## Pb3CGe2 in P3m1
r2SCAN+SOC results
volume of the unit cell (6 atoms): 163.9 Å³
volume per atom: 27.31 Å³